## AgInTeSe (Pc), P1 order with 50% unlike pairs
DFT-PBEsol results
formation energy: -0.3 eV/atom

## InMo<sub>3</sub>S<sub>3</sub> (P6<sub>3</sub>/m)
DFT-r2SCAN results
formation energy: -0.6 eV/atom